Calculated properties

When AlNb₂C MAX phase is calculated with PBEsol, the volume of the conventional unit cell is 114.5 Å³ and the number of formula units Z is 2. When Fe₂GeO₅ (P1̄) is calculated with r2SCAN, the unit cell volume (32 atoms) is 352.6 Å³. We ran HSE06 on tetragonal YC2 (I4/mmm) and found that its conventional cell volume is 82.88 Å³ and its number of atoms in the cell is 6. We ran rev-vdW-DF2 on rock salt sodium hydride and found that its unit cell volume is 111.5 Å³ and its number of formula units Z is 4. When SrZn₂MgGa intermetallic (I4mm) is calculated with r2SCAN, the volume of the conventional unit cell (Z = 2) is 221.8 Å³. We ran r²SCAN+rVV10 on SrMg6Zn3 (C2/m) and found that its cell volume V is 2982 Å³ and its number of atoms in the cell is 140. We ran r2SCAN on ScGaGe (Cmmm) and found that its volume of the unit cell (12 atoms) is 214.1 Å³ and its volume per atom is 17.84 Å³. When YZr₂Au intermetallic (P4mm) is calculated with LDA, the unit-cell volume (Z = 1) is 87.37 Å³.